Calculated properties

OFR2 run on WNbCN (#51) finished: volume of the conventional unit cell = 83.66 Å³, number of atoms in the cell = 8
r2SCAN meta-GGA run on Mo3C2 (#166) finished: cell volume V (hexagonal axes, Z = 3) = 174.9 Å³
r2SCAN meta-GGA run on K6LiFe24S26Cl (Pmm2) finished: unit cell volume (Z = 1) = 1148 Å³, volume per atom = 19.79 Å³
r2SCAN meta-GGA run on Ta3NbC4 (#65) finished: volume of the unit cell = 178.4 Å³, number of formula units Z = 2, volume per atom = 11.15 Å³
r2SCAN meta-GGA run on TlPb3S4 (#221) finished: unit-cell volume = 209.2 Å³, number of formula units Z = 1, volume per atom = 26.15 Å³
r2SCAN+rVV10 run on Mg2TeS (#122) finished: conventional cell volume = 438.4 Å³, number of atoms in the cell = 16
GFN1-xTB (tight binding) run on GaAl2P3 (#119) finished: unit cell volume = 261.1 Å³, number of atoms in the cell = 12
r2SCAN meta-GGA run on LiIn2I3 (#62) finished: conventional cell volume = 909.4 Å³, number of formula units Z = 4
r2SCAN+U+rVV10 run on Mn2F7 (#15) finished: conventional cell volume (36 atoms) = 447.8 Å³, volume per atom = 12.44 Å³
r2SCAN meta-GGA run on Ca2Rh2In (#15) finished: cell volume = 444.0 Å³, number of formula units Z = 4
r2SCAN+rVV10 run on PdS6F2 (#12) finished: unit cell volume = 349.2 Å³, number of atoms in the cell = 18
r2SCAN+SOC run on Ti3Ru2Zn (#123) finished: conventional cell volume (6 atoms) = 88.01 Å³